compound & space group & theory & remark & result \\
\hline
Hf$_4$AlP & I422, no. 97 & r²SCAN & - & elastic tensor component C$_{11}$ 239 GPa; elastic tensor component C$_{12}$ 88.4 GPa; elastic tensor component C$_{13}$ 81.4 GPa; elastic tensor component C$_{33}$ 270 GPa; elastic tensor component C$_{44}$ 109 GPa; elastic tensor component C$_{66}$ 91.7 GPa \\
trivanadium pentoxide & P-1, no. 2 & r2SCAN+U & - & elastic tensor component C$_{24}$ 29.6 GPa; elastic tensor component C$_{25}$ -9.7 GPa; elastic tensor component C$_{26}$ -2.0 GPa; elastic tensor component C$_{34}$ -13.3 GPa; elastic tensor component C$_{35}$ -0.2 GPa; elastic tensor component C$_{36}$ -2.5 GPa \\
Ca2CoSi2 & C2/m & r²SCAN & - & elastic tensor component C$_{44}$ 54.7 GPa; elastic tensor component C$_{55}$ 46.0 GPa; elastic tensor component C$_{66}$ 49.8 GPa; elastic tensor component C$_{15}$ -14.5 GPa; elastic tensor component C$_{25}$ 9.7 GPa; elastic tensor component C$_{35}$ -6.4 GPa \\
C$_5$H$_8$NO$_8$PSr$_2$ & P-1, no. 2 & r2SCAN+rVV10 & - & elastic tensor component C$_{44}$ 19.8 GPa; elastic tensor component C$_{55}$ 10.1 GPa; elastic tensor component C$_{66}$ 28.8 GPa; elastic tensor component C$_{14}$ 1.0 GPa; elastic tensor component C$_{15}$ 5.4 GPa; elastic tensor component C$_{16}$ 4.2 GPa \\
Hf$_2$TiAuC & P4/mmm, no. 123 & r²SCAN & - & elastic tensor component C$_{11}$ 380 GPa; elastic tensor component C$_{12}$ 76.7 GPa; elastic tensor component C$_{13}$ 77.6 GPa; elastic tensor component C$_{33}$ 369 GPa; elastic tensor component C$_{44}$ 98.4 GPa; elastic tensor component C$_{66}$ 98.8 GPa \\
KV2Br6 & C2/m & r2SCAN+U+rVV10 & - & elastic tensor component C$_{11}$ 45.6 GPa; elastic tensor component C$_{12}$ 20.0 GPa; elastic tensor component C$_{13}$ 14.9 GPa; elastic tensor component C$_{22}$ 48.7 GPa; elastic tensor component C$_{23}$ 14.3 GPa; elastic tensor component C$_{33}$ 17.4 GPa \\
Tl$_3$Ga$_9$O$_2$S$_{13}$ & P-6, no. 174 & r²SCAN & - & elastic tensor component C$_{11}$ 60.9 GPa; elastic tensor component C$_{12}$ 31.6 GPa; elastic tensor component C$_{13}$ 19.5 GPa; elastic tensor component C$_{33}$ 84.0 GPa; elastic tensor component C$_{44}$ 16.6 GPa \\
CaSn$_2$Se$_3$ & Immm, no. 71 & r2SCAN+rVV10 & - & elastic tensor component C$_{11}$ 92.5 GPa; elastic tensor component C$_{12}$ 12.9 GPa; elastic tensor component C$_{13}$ 54.5 GPa; elastic tensor component C$_{22}$ 139 GPa; elastic tensor component C$_{23}$ 14.3 GPa; elastic tensor component C$_{33}$ 96.4 GPa \\
LaMg4Rh2 & P42/mnm & r²SCAN & - & elastic tensor component C$_{11}$ 96.2 GPa; elastic tensor component C$_{12}$ 40.3 GPa; elastic tensor component C$_{13}$ 66.4 GPa; elastic tensor component C$_{33}$ 86.3 GPa; elastic tensor component C$_{44}$ 36.3 GPa; elastic tensor component C$_{66}$ 35.6 GPa \\
orthorhombic Cu$_2$MnGeSe$_4$ & - & r²SCAN & - & elastic tensor component C$_{11}$ 99.5 GPa; elastic tensor component C$_{12}$ 49.0 GPa; elastic tensor component C$_{13}$ 40.9 GPa; elastic tensor component C$_{22}$ 94.9 GPa; elastic tensor component C$_{23}$ 41.2 GPa; elastic tensor component C$_{33}$ 118 GPa \\
BaLaGaO$_4$ & P2$_1$/m, no. 11 & r²SCAN & elastically unstable & elastic tensor component C$_{11}$ 125 GPa; elastic tensor component C$_{12}$ 30.3 GPa; elastic tensor component C$_{13}$ 52.3 GPa; elastic tensor component C$_{22}$ 79.8 GPa; elastic tensor component C$_{23}$ 34.3 GPa; elastic tensor component C$_{33}$ 152 GPa \\
KTiCl3 & P1 & r2SCAN+U+rVV10 & - & elastic tensor component C$_{11}$ 38.9 GPa; elastic tensor component C$_{12}$ 10.3 GPa; elastic tensor component C$_{13}$ 10.2 GPa; elastic tensor component C$_{22}$ 25.9 GPa; elastic tensor component C$_{23}$ 11.3 GPa; elastic tensor component C$_{33}$ 24.5 GPa \\
Mg$_2$RhSi$_2$ & C2/m, no. 12 & r²SCAN & - & elastic tensor component C$_{44}$ 30.8 GPa; elastic tensor component C$_{55}$ 65.9 GPa; elastic tensor component C$_{66}$ 48.5 GPa; elastic tensor component C$_{15}$ 5.2 GPa; elastic tensor component C$_{25}$ 15.6 GPa; elastic tensor component C$_{35}$ -0.9 GPa \\
AuGe$_2$S$_2$ & C2/m, no. 12 & r2SCAN+rVV10 & elastically unstable & elastic tensor component C$_{44}$ -13.9 GPa; elastic tensor component C$_{55}$ 15.9 GPa; elastic tensor component C$_{66}$ 2.3 GPa; elastic tensor component C$_{15}$ -3.5 GPa; elastic tensor component C$_{25}$ 10.0 GPa; elastic tensor component C$_{35}$ 1.5 GPa \\
La$_4$SbAs$_2$Te & P2/m, no. 10 & r2SCAN+rVV10 & - & elastic tensor component C$_{46}$ 20.7 GPa \\
Mo3Al4Ge2 & C2 & r²SCAN & - & elastic tensor component C$_{46}$ 4.4 GPa \\
manganese(II) hexafluorotitanate & R-3, no. 148 & r2SCAN+U & - & elastic tensor component C$_{11}$ 37.2 GPa; elastic tensor component C$_{12}$ -17.3 GPa; elastic tensor component C$_{13}$ 14.0 GPa; elastic tensor component C$_{33}$ 60.3 GPa; elastic tensor component C$_{44}$ 34.9 GPa; elastic tensor component C$_{14}$ -17.6 GPa \\
CaCu$_2$Si & R-3m, no. 166 & r²SCAN & - & elastic tensor component C$_{11}$ 200 GPa; elastic tensor component C$_{12}$ 54.2 GPa; elastic tensor component C$_{13}$ 25.2 GPa; elastic tensor component C$_{33}$ 104 GPa; elastic tensor component C$_{44}$ 15.7 GPa; elastic tensor component C$_{14}$ 5.8 GPa \\
PdPt$_2$B & Cmcm, no. 63 & r²SCAN & - & elastic tensor component C$_{11}$ 258 GPa; elastic tensor component C$_{12}$ 231 GPa; elastic tensor component C$_{13}$ 164 GPa; elastic tensor component C$_{22}$ 257 GPa; elastic tensor component C$_{23}$ 161 GPa; elastic tensor component C$_{33}$ 457 GPa \\
Y$_2$SiS$_5$ & P2$_1$/c, no. 14 & r²SCAN & - & elastic tensor component C$_{46}$ 1.2 GPa \\
Mg2IrSi & P63/mmc & r²SCAN & - & elastic tensor component C$_{11}$ 275 GPa; elastic tensor component C$_{12}$ 122 GPa; elastic tensor component C$_{13}$ 46.0 GPa; elastic tensor component C$_{33}$ 151 GPa; elastic tensor component C$_{44}$ 76.7 GPa \\
tricobalt tetraselenide & C2/m, no. 12 & r²SCAN & - & elastic tensor component C$_{46}$ -15.2 GPa \\
MgZnV2O6 & Cm & r2SCAN+U & - & elastic tensor component C$_{46}$ -11.4 GPa \\
ZnCo$_3$F$_8$ & C222, no. 21 & r2SCAN+U & - & elastic tensor component C$_{44}$ 15.8 GPa; elastic tensor component C$_{55}$ 27.2 GPa; elastic tensor component C$_{66}$ 24.4 GPa \\